r2SCAN run on K3B6O10Cl (R3m) finished: vibrational entropy (50 K) = 30 J/(mol K), vibrational entropy (100 K) = 100 J/(mol K), vibrational entropy (200 K) = 220 J/(mol K), vibrational entropy (298 K) = 322 J/(mol K), vibrational entropy (600 K) = 568 J/(mol K), vibrational entropy (1000 K) = 790 J/(mol K)
r2SCAN run on monoclinic CoAgSn4 (No. 15) finished: energy above hull = 149 meV/atom, cohesive energy = 3.29 eV/atom, states at Fermi level = 0.46 per eV per atom, unenhanced Sommerfeld coefficient = 6.48 mJ/(mol K²), density = 7.62 g/cm³, formation energy with spin-orbit coupling = 0.152 eV/atom
r2SCAN run on cubic NbCr (No. 221) finished: energy above hull = 169 meV/atom, cohesive energy = 4.79 eV/atom, states at Fermi level = 0.97 per eV per atom, unenhanced Sommerfeld coefficient = 4.56 mJ/(mol K²), density = 8.03 g/cm³
PBEsol+DMFT run on trigonal Ta5Mo(10-10) (No. 164), 8.0 Å slab finished: electronic heat capacity coefficient γ = 19.884 mJ/(mol K²)
r2SCAN run on Cu10Sn3 (P63/m) finished: energy above hull = 31 meV/atom, cohesive energy = 3.72 eV/atom, states at Fermi level = 0.22 per eV per atom, unenhanced Sommerfeld coefficient = 6.6 mJ/(mol K²), density = 9.13 g/cm³, formation energy with spin-orbit coupling = 0.033 eV/atom; vs observed: Cu10Sn3 (ζ-bronze, P63): density 8.95 g/cm³ (directly measured density)
r2SCAN run on hexagonal Y3Ir2PtIn3 (No. 189) finished: energy above hull = 6 meV/atom, cohesive energy = 5.29 eV/atom, states at Fermi level = 0.57 per eV per atom, unenhanced Sommerfeld coefficient = 12.15 mJ/(mol K²), density = 10.29 g/cm³, formation energy with spin-orbit coupling = -0.890 eV/atom
r2SCAN, quasi-harmonic to first order, at constant pressure, with the electrons' part, if any run on tetragonal CoNiB (No. 127) finished: heat capacity at constant pressure at 300 K by r2SCAN = 63.6 J/(mol K)
r2SCAN run on La3Pd5Si (Imma) finished: energy above hull = 0.0 meV/atom, cohesive energy = 5.02 eV/atom, states at Fermi level = 0.47 per eV per atom, unenhanced Sommerfeld coefficient = 10.08 mJ/(mol K²), density = 8.56 g/cm³